Computed values

formula; space group; method; result
MgZrNi2; Fm-3m; PET-MAD-S 1.6 (machine-learned potential); minimum optical phonon frequency ω_min at the Γ point (imaginary modes negative) 99.19 cm⁻¹
Tl2SrSnTe4; I-42m; HSE06; minimum optical phonon frequency ω_min at the Γ point (imaginary modes negative) 22.69 cm⁻¹
SrLaInO4; I4mm; PBEsol; "minimum optical phonon frequency ω_min at the Γ point (imaginary modes negative) -99.24 cm⁻¹; mean clamped-ion dielectric constant 4.567; long-wavelength index of refraction (isotropic average) 2.137; linear birefringence (e-ray index minus o-ray index) 0.076"
Pb3Cd2SeTe4; R-3m; PBEsol; minimum optical phonon frequency ω_min at the Γ point (imaginary modes negative) 27.52 cm⁻¹